First-principles data

crystal, symmetry, case, method, mean nearest-neighbour distance [Å], distance between the top and bottom atomic planes of the slab [Å], shortest interatomic distance [Å]
(11-20)-oriented Bi6AuPd surface, "R-3, No. 148", thickness t = 10.5 Å, DFT (r2SCAN), 2.784, 10.03, 2.706